Calculated properties

monoclinic Cu$_3$Ni (#12) by DFT-r2SCAN -> E above hull 26 meV atom⁻¹, E$_{coh}$ per atom 4.06 eV per atom, N(E$_F$) 0.49 per eV per atom, unrenormalised electronic heat capacity coefficient 4.64 mJ/(mol K²), ρ$_{calc}$ 9.31 g/cm3
melt-quenched amorphous Si$_{0.84}$C$_{0.16}$ (density 2.512 g/cm³) by r2SCAN+rVV10 (remark: a learned potential made the glass) -> vibrational contribution to the entropy at 300 K 2.09 k_B per atom, ZPE 71.1 meV atom⁻¹
monoclinic GaMg$_2$PN$_4$ (#7) by a learned potential, harmonic, on a structure that the potential relaxed and DFT didn't -> upper-to-lower edge frequency ratio of the lowest phonon band gap (machine-learning potential, 1 if no gap) 1.02, MLIP zero-point energy E$_{ZPE}$ 92.9 meV atom⁻¹, MLIP vibrational entropy S$_{vib}$ at 298 K 100.8 J/(mol K)
monoclinic CuAlO$_5$As (#14) by DFT-r2SCAN -> phonon contribution to the entropy (T = 50 K) 8.8 J/(mol K), phonon contribution to the entropy (T = 100 K) 35.2 J/(mol K), phonon contribution to the entropy (T = 200 K) 91.2 J/(mol K), phonon contribution to the entropy (T = 298 K) 140.0 J/(mol K), phonon contribution to the entropy (T = 600 K) 252.8 J/(mol K), phonon contribution to the entropy (T = 1000 K) 347.2 J/(mol K)
tetragonal Al$_2$IrCo (#123), 1/1 SL by PBEsol+DMFT -> Sommerfeld constant 5.296 mJ/(mol K²)
Ce4CNCl2 (P2/m) by DFT-r2SCAN -> E above hull 0.0 meV atom⁻¹, E$_{coh}$ per atom 5.40 eV per atom, N(E$_F$) 0.49 per eV per atom, unrenormalised electronic heat capacity coefficient 9.28 mJ/(mol K²), ρ$_{calc}$ 6.42 g/cm3
trigonal Ba$_3$Ge$_6$O$_9$N$_4$ (#143) by DFT-r2SCAN -> phonon contribution to the entropy (T = 50 K) 51 J/(mol K), phonon contribution to the entropy (T = 100 K) 152 J/(mol K), phonon contribution to the entropy (T = 200 K) 339 J/(mol K), phonon contribution to the entropy (T = 298 K) 486 J/(mol K), phonon contribution to the entropy (T = 600 K) 805 J/(mol K), phonon contribution to the entropy (T = 1000 K) 1069 J/(mol K)
LaZn2Ga4 (Cmmm) by DFT-r2SCAN -> E above hull 101 meV atom⁻¹, E$_{coh}$ per atom 2.93 eV per atom, N(E$_F$) 0.34 per eV per atom, unrenormalised electronic heat capacity coefficient 5.67 mJ/(mol K²), ρ$_{calc}$ 6.81 g/cm3
trigonal Sn$_2$V$_6$O (#164) by PBEsol+DMFT -> Sommerfeld constant 17.370 mJ/(mol K²)
tetragonal AgXe$_2$F$_{10}$P (#140) by r2SCAN+rVV10 -> heat capacity at 50 K and constant volume 109 J/(mol K), heat capacity at 100 K and constant volume 168 J/(mol K), heat capacity at 200 K and constant volume 241 J/(mol K), heat capacity at 298 K and constant volume 281 J/(mol K), heat capacity at 600 K and constant volume 328 J/(mol K), heat capacity at 1000 K and constant volume 340 J/(mol K)
orthorhombic AlZnON (#26) by DFT-r2SCAN -> heat capacity at 50 K and constant volume 8.4 J/(mol K), heat capacity at 100 K and constant volume 24.8 J/(mol K), heat capacity at 200 K and constant volume 52.0 J/(mol K), heat capacity at 298 K and constant volume 69.6 J/(mol K), heat capacity at 600 K and constant volume 90.0 J/(mol K), heat capacity at 1000 K and constant volume 96.0 J/(mol K)
monoclinic Fe$_{13}$Ge$_2$ (#12) by a learned potential, quasi-harmonic to first order, at constant pressure, without any electrons' part, on a structure that the potential relaxed and DFT didn't -> MLIP-predicted specific heat at constant pressure at 300 K 346 J/(mol K)
tetragonal Ga$_2$MgTe$_4$ (#111) by r2SCAN+rVV10 -> phonon contribution to the entropy (T = 50 K) 51.1 J/(mol K), phonon contribution to the entropy (T = 100 K) 120.4 J/(mol K), phonon contribution to the entropy (T = 200 K) 219.8 J/(mol K), phonon contribution to the entropy (T = 298 K) 284.9 J/(mol K), phonon contribution to the entropy (T = 600 K) 403.9 J/(mol K), phonon contribution to the entropy (T = 1000 K) 492.1 J/(mol K)
orthorhombic CuCoRuTa (#47) by PBEsol+DMFT -> Sommerfeld constant 22.220 mJ/(mol K²)
monoclinic SnZrK$_2$Se$_4$ (#10) by r2SCAN+rVV10 -> E above hull 1 meV atom⁻¹, E$_{coh}$ per atom 4.07 eV per atom, N(E$_F$) 0.03 per eV per atom, unrenormalised electronic heat capacity coefficient 0.64 mJ/(mol K²), ρ$_{calc}$ 4.51 g/cm3, formation enthalpy with spin-orbit coupling -1.308 eV per atom
monoclinic UInTl$_2$Te$_4$ (#10) by r2SCAN+rVV10 -> E above hull 58 meV atom⁻¹, E$_{coh}$ per atom 3.52 eV per atom, N(E$_F$) 0.28 per eV per atom, unrenormalised electronic heat capacity coefficient 5.28 mJ/(mol K²), ρ$_{calc}$ 7.71 g/cm3, formation enthalpy with spin-orbit coupling -0.561 eV per atom
orthorhombic Al$_3$BP$_2$As$_2$ (#25) by PET-OMAD-S (machine-learned potential) -> lowest zone-centre optic mode frequency (negative when imaginary) 71.93 cm-1, directionally averaged linear coefficient of thermal expansion (CTE) at 300 K 3.910 10⁻⁶/K, average Grüneisen parameter at 300 K 0.567, C$_p$ at 300 K 165.52 J/(mol K), S(298.15 K) 180.24 J/(mol K)
PdPtGe (F-43m) by DFT-r2SCAN -> E above hull 54 meV atom⁻¹, E$_{coh}$ per atom 5.00 eV per atom, N(E$_F$) 0.50 per eV per atom, unrenormalised electronic heat capacity coefficient 3.51 mJ/(mol K²), ρ$_{calc}$ 12.58 g/cm3, formation enthalpy with spin-orbit coupling -0.419 eV per atom
Sc2TiNbGe2 (P-4m2) by PBEsol+DMFT -> Sommerfeld constant 14.616 mJ/(mol K²)
melt-quenched amorphous B$_{48}$C$_{13}$N$_{39}$ (density 3.109 g/cm³) by r2SCAN+rVV10 (remark: a learned potential made the glass; the glass is under strong stress) -> vibrational contribution to the entropy at 300 K 0.616 k_B per atom, ZPE 150 meV atom⁻¹
tetragonal FeWV (#129) by PBEsol+DMFT -> Sommerfeld constant 41.16 mJ/(mol K²)
La2YIn9 (P4/mmm) by DFT-r2SCAN -> E above hull 5 meV atom⁻¹, E$_{coh}$ per atom 3.37 eV per atom, N(E$_F$) 0.48 per eV per atom, unrenormalised electronic heat capacity coefficient 13.6 mJ/(mol K²), ρ$_{calc}$ 7.38 g/cm3
non-crystalline Si0.72Ca0.17Y0.11Ox by r2SCAN+rVV10 (remark: a learned potential made the glass) -> vibrational contribution to the entropy at 300 K 1.91 k_B per atom, ZPE 94.0 meV atom⁻¹
monoclinic CoMgLa$_3$ (#12) by DFT-r2SCAN -> E above hull 74 meV atom⁻¹, E$_{coh}$ per atom 3.66 eV per atom, N(E$_F$) 1.03 per eV per atom, unrenormalised electronic heat capacity coefficient 12.10 mJ/(mol K²), ρ$_{calc}$ 5.45 g/cm3
amorphous Al53Y24Hf23 oxide by r2SCAN+rVV10 (remark: a learned potential made the glass) -> vibrational contribution to the entropy at 300 K 2.04 k_B per atom, ZPE 77.6 meV atom⁻¹
VGe2 (I4/mmm) by DFT-PBEsol -> S(298.15 K) 87.33 J/(mol K)
cubic InCo$_4$Sc (#216) by DFT-r2SCAN -> E above hull 7 meV atom⁻¹, E$_{coh}$ per atom 4.40 eV per atom, N(E$_F$) 1.07 per eV per atom, unrenormalised electronic heat capacity coefficient 15.12 mJ/(mol K²), ρ$_{calc}$ 7.90 g/cm3
LaInSe2 (Amm2) by DFT-PBEsol -> lowest zone-centre optic mode frequency (negative when imaginary) 19.85 cm-1, C$_p$ at 300 K 99.64 J/(mol K), S(298.15 K) 169.80 J/(mol K)
tetragonal InAu$_3$Zr$_4$ (#123) by DFT-r2SCAN -> E above hull 59 meV atom⁻¹, E$_{coh}$ per atom 4.93 eV per atom, N(E$_F$) 0.74 per eV per atom, unrenormalised electronic heat capacity coefficient 13.84 mJ/(mol K²), ρ$_{calc}$ 10.99 g/cm3, formation enthalpy with spin-orbit coupling -0.529 eV per atom
tetragonal In$_2$AuPt$_2$ (#127) by DFT-r2SCAN -> E above hull 69 meV atom⁻¹, E$_{coh}$ per atom 4.35 eV per atom, N(E$_F$) 0.33 per eV per atom, unrenormalised electronic heat capacity coefficient 3.85 mJ/(mol K²), ρ$_{calc}$ 14.62 g/cm3, formation enthalpy with spin-orbit coupling -0.397 eV per atom
Nb4MnSi3 (I4/mcm) by DFT-r2SCAN -> E above hull 23 meV atom⁻¹, E$_{coh}$ per atom 6.03 eV per atom, N(E$_F$) 0.31 per eV per atom, unrenormalised electronic heat capacity coefficient 5.84 mJ/(mol K²), ρ$_{calc}$ 6.94 g/cm3
monoclinic InAg$_2$Sr$_8$ (#12) by DFT-r2SCAN -> E above hull 85 meV atom⁻¹, E$_{coh}$ per atom 2.20 eV per atom, N(E$_F$) 0.69 per eV per atom, unrenormalised electronic heat capacity coefficient 17.8 mJ/(mol K²), ρ$_{calc}$ 3.77 g/cm3